compound	symmetry	theory	result
LaAlB2O6	R-3	r2SCAN + SOC	r²SCAN bandgap including SOC 5.23 eV
Mn5OF11	P1	r2SCAN+U	saturation magnetisation μ_0M_s 1.13 T